{"formula": "Sb4TeSe5", "sg": "R-3m", "xc": "r2SCAN+rVV10", "cell volume V (hexagonal axes) [Å³]": 842.7, "number of formula units Z": 3}
{"formula": "SrLa2TiO6", "sg": "R32", "xc": "BLYP", "conventional cell volume (hexagonal axes, 30 atoms) [Å³]": 558.2}
{"formula": "Hg3Te2Se", "sg": "Imm2", "xc": "DFT-r2SCAN", "unit cell volume [Å³]": 401.2, "number of formula units Z": 2, "volume per atom [Å³]": 33.43}
{"formula": "CrZrF6", "sg": "I4/mmm", "xc": "r2SCAN+U", "volume of the conventional unit cell [Å³]": 279.2, "number of atoms in the cell": 16}
{"formula": "Cu6Ga2N", "sg": "Fm-3m", "xc": "DFT-PBEsol", "unit-cell volume (36 atoms) [Å³]": 428.6}
{"formula": "Pb5SiC2", "sg": "R3m", "xc": "DFT (LDA)", "volume of the conventional unit cell (hexagonal axes, 24 atoms) [Å³]": 557.9}
{"formula": "Y4BiTe3", "sg": "I4/mmm", "xc": "MACE-MPA-0 (machine-learned potential)", "unit cell volume [Å³]": 481.0, "number of atoms in the cell": 16, "volume per atom [Å³]": 30.06}
{"formula": "Ba2IrZnSe6", "sg": "Fm-3m", "xc": "MACE-MPA-0 (machine-learned potential)", "volume of the unit cell [Å³]": 1061, "number of formula units Z": 4, "volume per atom [Å³]": 26.51}